DFT results

At the DFT (r2SCAN) level, molybdenum iron boride (Mo3FeB3) in Cmcm (remark: metallic, and in good metals electrons carry most of the heat) shows a bulk-to-shear modulus ratio of 1.59, a longitudinal speed of sound of 7.99 km s⁻¹, a transverse sound velocity of 4.67 km s⁻¹, a mean sound speed of 5.18 km s⁻¹, a Debye temperature of 708 K and a κ_min of 2.0 W m⁻¹ K⁻¹.
At the DFT (r2SCAN) level, Pd5AgAl6 intermetallic in P2/m (remark: metallic, and in good metals electrons carry most of the heat) shows a bulk-to-shear modulus ratio of 2.97, a longitudinal speed of sound of 5.50 km s⁻¹, a transverse sound velocity of 2.65 km s⁻¹, a mean sound speed of 2.98 km s⁻¹, a Debye temperature of 364 K and a κ_min of 1.0 W m⁻¹ K⁻¹.
At the DFT (r2SCAN) level, scandium gallium telluride (Sc2GaTe) in Cmcm (remark: metallic, and in good metals electrons carry most of the heat) shows a bulk-to-shear modulus ratio of 1.56, a longitudinal speed of sound of 4.87 km s⁻¹, a transverse sound velocity of 2.86 km s⁻¹, a mean sound speed of 3.17 km s⁻¹, a Debye temperature of 334 K and a κ_min of 0.74 W m⁻¹ K⁻¹.
At the DFT (r2SCAN) level, Sr2Pt2GaSn3 in Cm (remark: metallic, and in good metals electrons carry most of the heat) shows a bulk-to-shear modulus ratio of 2.16, a longitudinal speed of sound of 3.39 km s⁻¹, a transverse sound velocity of 1.82 km s⁻¹, a mean sound speed of 2.03 km s⁻¹, a Debye temperature of 209 K and a κ_min of 0.47 W m⁻¹ K⁻¹.
At the r²SCAN+rVV10 level, barium tantalum arsenide (Ba2TaAs3) in Cmcm (remark: metallic, and in good metals electrons carry most of the heat) shows a bulk-to-shear modulus ratio of 2.03, a longitudinal speed of sound of 3.61 km s⁻¹, a transverse sound velocity of 1.97 km s⁻¹, a mean sound speed of 2.20 km s⁻¹, a Debye temperature of 215 K and a κ_min of 0.45 W m⁻¹ K⁻¹.
According to DFT (r2SCAN), Hf3Ru3GeAs2 in P-62m (remark: metallic, and in good metals electrons carry most of the heat) has a bulk-to-shear modulus ratio of 2.25, a longitudinal speed of sound of 5.24 km s⁻¹, a transverse sound velocity of 2.77 km s⁻¹, a mean sound speed of 3.09 km s⁻¹, a Debye temperature of 365 K and a κ_min of 0.94 W m⁻¹ K⁻¹.
At the DFT (r2SCAN) level, La5Ga4 intermetallic in C2/m (remark: metallic, and in good metals electrons carry most of the heat) shows a bulk-to-shear modulus ratio of 1.83, a longitudinal speed of sound of 3.32 km s⁻¹, a transverse sound velocity of 1.87 km s⁻¹, a mean sound speed of 2.08 km s⁻¹, a Debye temperature of 202 K and a κ_min of 0.42 W m⁻¹ K⁻¹.
At the r²SCAN+U level, BaCr(PO4)2 in P-3 shows a bulk-to-shear modulus ratio of 1.75, a longitudinal speed of sound of 5.09 km s⁻¹, a transverse sound velocity of 2.90 km s⁻¹, a mean sound speed of 3.22 km s⁻¹, a Debye temperature of 410 K and a κ_min of 1.1 W m⁻¹ K⁻¹.
At the DFT (r2SCAN) level, Ca5Ge3O in I4/mcm shows a bulk-to-shear modulus ratio of 1.30, a longitudinal speed of sound of 5.07 km s⁻¹, a transverse sound velocity of 3.13 km s⁻¹, a mean sound speed of 3.45 km s⁻¹, a Debye temperature of 354 K and a κ_min of 0.75 W m⁻¹ K⁻¹.
At the DFT (r2SCAN) level, perovskite cadmium metastannate shows a bulk-to-shear modulus ratio of 2.25, a longitudinal speed of sound of 6.22 km s⁻¹, a transverse sound velocity of 3.29 km s⁻¹, a mean sound speed of 3.67 km s⁻¹, a Debye temperature of 476 K and a κ_min of 1.3 W m⁻¹ K⁻¹. Experiment gives it a longitudinal speed of sound of 6.33 km/s (perovskite structure, polycrystal) and a transverse speed of sound of 3.38 km/s (perovskite structure, polycrystal).
At the DFT (r2SCAN) level, MgZrZnIn intermetallic in Pmmm (remark: metallic, and in good metals electrons carry most of the heat) shows a bulk-to-shear modulus ratio of 1.45, a longitudinal speed of sound of 5.07 km s⁻¹, a transverse sound velocity of 3.03 km s⁻¹, a mean sound speed of 3.36 km s⁻¹, a Debye temperature of 371 K and a κ_min of 0.85 W m⁻¹ K⁻¹.
At the r²SCAN+U level, BaDyFe2O5 in Pmma shows a bulk-to-shear modulus ratio of 2.25, a longitudinal speed of sound of 5.70 km s⁻¹, a transverse sound velocity of 3.01 km s⁻¹, a mean sound speed of 3.37 km s⁻¹, a Debye temperature of 426 K and a κ_min of 1.2 W m⁻¹ K⁻¹.
According to DFT (r2SCAN), RuRh5Pt2 intermetallic in I4/mmm (remark: metallic, and in good metals electrons carry most of the heat) has a bulk-to-shear modulus ratio of 1.92, a longitudinal speed of sound of 5.71 km s⁻¹, a transverse sound velocity of 3.17 km s⁻¹, a mean sound speed of 3.53 km s⁻¹, a Debye temperature of 435 K and a κ_min of 1.1 W m⁻¹ K⁻¹.
At the DFT (r2SCAN) level, ScNi2Sn intermetallic in P6_3/mmc (remark: metallic, and in good metals electrons carry most of the heat) shows a bulk-to-shear modulus ratio of 2.23, a longitudinal speed of sound of 5.33 km s⁻¹, a transverse sound velocity of 2.83 km s⁻¹, a mean sound speed of 3.16 km s⁻¹, a Debye temperature of 375 K and a κ_min of 0.97 W m⁻¹ K⁻¹.
At the DFT (r2SCAN) level, Sc5Zr4Ag in P4/mmm (remark: metallic, and in good metals electrons carry most of the heat) shows a bulk-to-shear modulus ratio of 2.05, a longitudinal speed of sound of 4.89 km s⁻¹, a transverse sound velocity of 2.66 km s⁻¹, a mean sound speed of 2.96 km s⁻¹, a Debye temperature of 310 K and a κ_min of 0.70 W m⁻¹ K⁻¹.
At the DFT (r2SCAN) level, barium magnesium rhodium oxide (Ba3MgRh2O9) in P6_3/mmc shows a bulk-to-shear modulus ratio of 2.11, a longitudinal speed of sound of 5.45 km s⁻¹, a transverse sound velocity of 2.94 km s⁻¹, a mean sound speed of 3.28 km s⁻¹, a Debye temperature of 409 K and a κ_min of 1.1 W m⁻¹ K⁻¹.
At the DFT (r2SCAN) level, calcium iridium zinc germanide (CaIrZnGe2) in I-4m2 (remark: metallic, and in good metals electrons carry most of the heat) shows a bulk-to-shear modulus ratio of 2.60, a longitudinal speed of sound of 4.29 km s⁻¹, a transverse sound velocity of 2.16 km s⁻¹, a mean sound speed of 2.42 km s⁻¹, a Debye temperature of 275 K and a κ_min of 0.69 W m⁻¹ K⁻¹.
At the DFT (r2SCAN) level, RhBi2 in P21/c (remark: metallic, and in good metals electrons carry most of the heat) shows a bulk-to-shear modulus ratio of 2.08, a longitudinal speed of sound of 3.61 km s⁻¹, a transverse sound velocity of 1.96 km s⁻¹, a mean sound speed of 2.18 km s⁻¹, a Debye temperature of 223 K and a κ_min of 0.49 W m⁻¹ K⁻¹.
According to DFT (r2SCAN), Mg2Co intermetallic in Fddd (remark: metallic, and in good metals electrons carry most of the heat) has a bulk-to-shear modulus ratio of 1.94, a longitudinal speed of sound of 5.72 km s⁻¹, a transverse sound velocity of 3.16 km s⁻¹, a mean sound speed of 3.53 km s⁻¹, a Debye temperature of 408 K and a κ_min of 1.0 W m⁻¹ K⁻¹.
At the DFT (r2SCAN) level, Hf3Ru2Pt intermetallic in P4/mmm (remark: metallic, and in good metals electrons carry most of the heat) shows a bulk-to-shear modulus ratio of 2.98, a longitudinal speed of sound of 4.42 km s⁻¹, a transverse sound velocity of 2.13 km s⁻¹, a mean sound speed of 2.39 km s⁻¹, a Debye temperature of 275 K and a κ_min of 0.72 W m⁻¹ K⁻¹.
At the DFT (r2SCAN) level, DyAuPb intermetallic in F-43m (remark: metallic, and in good metals electrons carry most of the heat) shows a bulk-to-shear modulus ratio of 2.07, a longitudinal speed of sound of 3.34 km s⁻¹, a transverse sound velocity of 1.81 km s⁻¹, a mean sound speed of 2.02 km s⁻¹, a Debye temperature of 204 K and a κ_min of 0.44 W m⁻¹ K⁻¹.
At the r²SCAN+rVV10 level, cesium potassium protactinium selenide (Cs2KPaSe4) in P2/m shows a bulk-to-shear modulus ratio of 1.79, a longitudinal speed of sound of 3.10 km s⁻¹, a transverse sound velocity of 1.75 km s⁻¹, a mean sound speed of 1.95 km s⁻¹, a Debye temperature of 177 K and a κ_min of 0.34 W m⁻¹ K⁻¹.
At the DFT (r2SCAN) level, Pt2SnSb in Pmma (remark: metallic, and in good metals electrons carry most of the heat) shows a bulk-to-shear modulus ratio of 3.34, a longitudinal speed of sound of 3.93 km s⁻¹, a transverse sound velocity of 1.82 km s⁻¹, a mean sound speed of 2.05 km s⁻¹, a Debye temperature of 223 K and a κ_min of 0.56 W m⁻¹ K⁻¹.
According to DFT (r2SCAN), Sr2Zn3Sn intermetallic in Fmmm (remark: metallic, and in good metals electrons carry most of the heat) has a bulk-to-shear modulus ratio of 1.61, a longitudinal speed of sound of 3.73 km s⁻¹, a transverse sound velocity of 2.18 km s⁻¹, a mean sound speed of 2.41 km s⁻¹, a Debye temperature of 241 K and a κ_min of 0.51 W m⁻¹ K⁻¹.
According to DFT (r2SCAN), TiPd6Sn intermetallic in P4/mmm (remark: metallic, and in good metals electrons carry most of the heat) has a bulk-to-shear modulus ratio of 2.41, a longitudinal speed of sound of 5.07 km s⁻¹, a transverse sound velocity of 2.62 km s⁻¹, a mean sound speed of 2.93 km s⁻¹, a Debye temperature of 351 K and a κ_min of 0.93 W m⁻¹ K⁻¹.
At the DFT (r2SCAN) level, K3Na3Nb8O15(PO4)5 in R32 shows a bulk-to-shear modulus ratio of 1.89, a longitudinal speed of sound of 6.81 km s⁻¹, a transverse sound velocity of 3.80 km s⁻¹, a mean sound speed of 4.23 km s⁻¹, a Debye temperature of 533 K and a κ_min of 1.4 W m⁻¹ K⁻¹.
At the r²SCAN+rVV10 level, Na2H2P2O7·6H2O in C2/c shows a bulk-to-shear modulus ratio of 2.10, a longitudinal speed of sound of 5.05 km s⁻¹, a transverse sound velocity of 2.73 km s⁻¹, a mean sound speed of 3.04 km s⁻¹, a Debye temperature of 437 K and a κ_min of 1.4 W m⁻¹ K⁻¹.
At the r²SCAN+rVV10 level, Ba6SbTe2I3 in C2/m (remark: metallic, and in good metals electrons carry most of the heat) shows a bulk-to-shear modulus ratio of 1.88, a longitudinal speed of sound of 3.06 km s⁻¹, a transverse sound velocity of 1.71 km s⁻¹, a mean sound speed of 1.90 km s⁻¹, a Debye temperature of 161 K and a κ_min of 0.29 W m⁻¹ K⁻¹.
At the DFT (r2SCAN) level, nickel manganese palladium sulfide (NiMnPdS4) in Imma (remark: metallic, and in good metals electrons carry most of the heat) shows a bulk-to-shear modulus ratio of 3.06, a longitudinal speed of sound of 5.33 km s⁻¹, a transverse sound velocity of 2.55 km s⁻¹, a mean sound speed of 2.86 km s⁻¹, a Debye temperature of 334 K and a κ_min of 0.89 W m⁻¹ K⁻¹.
According to DFT (r2SCAN), barium magnesium silicide (BaMg4Si3) in P4/mmm (remark: metallic, and in good metals electrons carry most of the heat) has a bulk-to-shear modulus ratio of 1.16, a longitudinal speed of sound of 6.42 km s⁻¹, a transverse sound velocity of 4.07 km s⁻¹, a mean sound speed of 4.47 km s⁻¹, a Debye temperature of 469 K and a κ_min of 1.0 W m⁻¹ K⁻¹.
According to DFT (r2SCAN), NiPtGa4 in P4/mmm (remark: metallic, and in good metals electrons carry most of the heat) has a bulk-to-shear modulus ratio of 3.67, a longitudinal speed of sound of 4.37 km s⁻¹, a transverse sound velocity of 1.95 km s⁻¹, a mean sound speed of 2.20 km s⁻¹, a Debye temperature of 260 K and a κ_min of 0.72 W m⁻¹ K⁻¹.
At the DFT (r2SCAN) level, calcium iridium oxide (Ca4IrO6) in R-3c shows a bulk-to-shear modulus ratio of 2.58, a longitudinal speed of sound of 5.88 km s⁻¹, a transverse sound velocity of 2.97 km s⁻¹, a mean sound speed of 3.33 km s⁻¹, a Debye temperature of 425 K and a κ_min of 1.2 W m⁻¹ K⁻¹.